DFT results

rubidium neodymium oxide (RbNdO₂) in R3̄m by r²SCAN (remark: 4f levels left out) -> calculated least direct gap 3.90 eV
ordered Mg₀.₅Zn₀.₅S in P4̄m2, temperature: 300 by Boltzmann equation in r2SCAN -> mean lattice thermal conductivity at 300 K by the Boltzmann equation in r2SCAN 17.54 W/(m K), lattice thermal conductivity in r2SCAN at 300 K in the worst direction 15.0 W/(m K), ratio of the best direction's lattice thermal conductivity to the worst's at 300 K by the Boltzmann equation in r2SCAN 1.25, mean width of the phonons, as a share of their frequency, at 300 K by the Boltzmann equation in r2SCAN 0.96 %, share of the lattice thermal conductivity that is tunnelling between modes at 300 K by the Boltzmann equation in r2SCAN 0.52 %
monoclinic ZrO2 in P21/c, C on O's site next to interstitial H by r²SCAN -> transition level above valence band (+3/+1) 1.87 eV, transition level above valence band (+1/-1) 2.16 eV, transition level above valence band (-1/-3) 4.17 eV
mercury tin sulfide (HgSnS) in P1̄, neutral sulfur self-interstitial, 36-atom supercell, elemental reference states by r²SCAN (remark: doubtful: it includes the strain energy of another functional's geometry) -> formation energy 0.26 eV
vanadium dioxide(M), spin polarization neglected by r2SCAN+U -> formation energy -2.35 eV/atom; vs expt.: VO2 (P21/c): formation enthalpy = -717.6 kJ/mol (298.15 K)
titanium tantalum oxide (TiTa₂O₆) in P4₂/mnm by r2SCAN+U -> elastic constant (C11) 266 GPa, elastic constant (C12) 186 GPa, elastic constant (C13) 135 GPa, elastic constant (C33) 350 GPa, elastic constant (C44) 76.1 GPa, elastic constant (C66) 217 GPa
Zr3GaO in Cmcm, (130) surface, ending in Ga over Zr by r²SCAN -> outer atoms move out from slab middle (Ga) 0.10 Å
MnRh3Zn4 in P4/mmm by r2SCAN + SOC -> magnetic anisotropy constant -1.43 MJ/m³, magnetic anisotropy energy -0.97 meV per magnetic atom, spin magnetisation 0.43 T
Ba2Ir3O10 in C2/m by r²SCAN -> states at Fermi level with spin-orbit coupling 0.29 per eV per atom
ordered HfSe₀.₅S₁.₅ in P3̄m1 by r2SCAN+rVV10 and r2SCAN -> electron Frohlich coupling 1.26, electron polaron binding 40 meV, electron polaron mass 0.65 m_e, hole Frohlich coupling 1.74, hole polaron binding 58 meV, hole polaron mass 1.3 m_e
MnV5O12 in C2 by r2SCAN+U and HSE06 (remark: signs depend on the cell's orientation) -> piezoelectric stress coefficient (e34) -0.12 C/m², piezoelectric stress coefficient (e36) -0.13 C/m²
lanthanum molybdenum manganese silicide (LaMoMnSi₂) in I4̄m2 by r²SCAN -> plasma frequency 1.67 eV, rms Fermi velocity 1.98 ×10⁵ m/s, resistivity times mean free path 39.3 ×10⁻¹⁶ Ω m², lowest plasma frequency 1.20 eV, highest plasma frequency 1.86 eV, resistivity times mean free path along best axis 33.1 ×10⁻¹⁶ Ω m²
Ni₃TiSn₂(PO₄)₆ in R3 by r2SCAN+U -> magnetisation 0.054 T
lead indium tin bromide (PbInSnBr₅) in C2/c, tin-119 Mössbauer spectra by r2SCAN+rVV10 -> isomer shift against CaSnO3 or SnO2 (Sn) 3.87 mm/s, quadrupole splitting (Sn) 0.67 mm/s, field gradient Vzz (Sn) -7.97 ×10²¹ V/m², field gradient's asymmetry (Sn) 0.27
Rb₂PdBr₂Cl₂ in Pmm2 by r2SCAN+rVV10 -> electrons per atom (filled shells, Rb 4p) 6.0, band centre from the valence band top (filled shells, Rb 4p) -9.34 eV, electrons per atom (filled shells, Pd 4d) 8.8, band centre from the valence band top (filled shells, Pd 4d) -1.42 eV, electrons per atom (filled shells, Br 4p) 5.5, band centre from the valence band top (filled shells, Br 4p) -1.71 eV
W2Mo2CrN5 in P3m1, at 15 GPa by r2SCAN+rVV10 -> density of states within about 0.4 eV of the Fermi level 0.607 states/eV per atom
potassium silver calcium fluoride (K₂AgCaF₆) in P4/mmm by r²SCAN -> formation energy -2.85 eV/atom
rubidium rhodium oxide (Rb₃RhO₃) in Cmcm by r²SCAN -> distance to the next valence band 0.00 eV
Bi₂SeS₂ in R3̄m by r2SCAN+rVV10 -> mean on site force constant (Bi) 92 N/m, mean on site force constant (Se) 70 N/m, mean on site force constant (S) 77 N/m
rubidium mercury aluminum fluoride (RbHgAlF₆) in P312 by SevenNet-0 (machine-learned potential) (remark: without LO-TO splitting) -> highest zone-center phonon frequency 525 cm-1
Zr-Pt-Cd compound ZrPt₆Cd in P4/mmm by r²SCAN -> unscreened plasma energy of free electrons 4.56 eV, least unscreened plasma energy over polarisations 4.14 eV, lowest plasmon 23.07 eV, sunlight absorbed by an opaque piece 39 %, daylight through a 10 nm film 11 %, width of hyperbolic range 0.00 eV
RbMnCr2O8 in P-1 by r2SCAN+U shifted to the HSE06 gap -> calculated onset above band gap 0.08 eV, onset of direct absorption at 10 per μm 2.73 eV, direct absorption at 589 nm 0.00 per μm, efficiency of an ideal solar cell 0.5 μm thick by direct absorption 4.7 %
strontium vanadium nitride (Sr₂VN₃) in C2/c, tungsten substitutional on vanadium, growth conditions giving the lowest defect formation energy by r2SCAN with HSE06 band edges (remark: further charges may be stable) -> formation energy with Fermi level at valence band top (charge +1) -1.79 eV
bismuth scandium sulfide (BiSc₈S₄) in I4/m by r²SCAN -> states at the Fermi level 0.49 per eV per atom
InBN₂ in P3m1, fixed GaBN₂ cell by QSGW -> calculated smallest direct gap 3.276 eV
strontium nickel germanide (SrNi₄Ge₆) in I4̄2m by r²SCAN -> unscreened plasma energy of free electrons 3.58 eV, least unscreened plasma energy over polarisations 3.35 eV, lowest plasmon 16.32 eV, sunlight absorbed by an opaque piece 41 %, daylight through a 10 nm film 18 %, width of hyperbolic range 0.00 eV
Hf2Cr3Co in C2/m by r²SCAN -> log moment slope with log volume 2.94, hydrostatic bulk modulus 113 GPa
Ba-Pd-In-Sn compound Ba₂Pd₄In₃Sn in P4̄m2 by r²SCAN -> colour CIELAB (L*) 86, colour CIELAB (a*) -5, colour CIELAB (b*) 23, colour CIELAB (C*) 24
NbW3Co8 in P-4m2 by SevenNet-l3i5 (machine-learned potential) -> volume 12.3 Å³/atom
cubic Ge(100)/tetragonal ZrO₂(001) junction by r2SCAN+rVV10 -> work of separation 0.93 J/m², shortest distance across 1.92 Å, interface dipole 0.31 eV
C3H6ClNO in P21/c by r2SCAN+rVV10 shifted to the HSE06 gap -> refractive index at 589 nm (nearly perpendicular to the bc plane) 1.58, refractive index at 589 nm (along b) 1.60, refractive index at 589 nm (at 3° from c) 1.68
Pm-3m CuAu3(110) on Cmcm CaAg(001) by r2SCAN+rVV10 -> work of separation 2.67 J/m², shortest distance across 2.73 Å, contact potential 1.93 eV